Calculated properties

## BaIr2Sn2 in I4/mmm
DFT-r2SCAN results
electronic DOS at the Fermi energy: 0.86 per eV per atom

## HfFeGe2 in P4/nmm, tetragonal
DFT-r2SCAN results
electronic DOS at the Fermi energy: 0.38 per eV per atom

## ErCuAs2 in P4/nmm, tetragonal
DFT-r2SCAN results
electronic DOS at the Fermi energy: 0.19 per eV per atom

## Ca2Pd4Sb3As in P-4m2, tetragonal
DFT-r2SCAN results
electronic DOS at the Fermi energy: 0.39 per eV per atom

## ScZrNi2Al4 in Amm2
DFT-r2SCAN results
electronic DOS at the Fermi energy: 0.24 per eV per atom

## Cu6Au5Ga in Cmmm, orthorhombic
DFT-r2SCAN results
electronic DOS at the Fermi energy: 0.30 per eV per atom

## K4Cr3Cl10 in I4/mmm, tetragonal
r²SCAN+U+rVV10 results
electronic DOS at the Fermi energy: 0.13 per eV per atom

## V2MoRu3 in P4/mmm, tetragonal
DFT-r2SCAN results
electronic DOS at the Fermi energy: 0.86 per eV per atom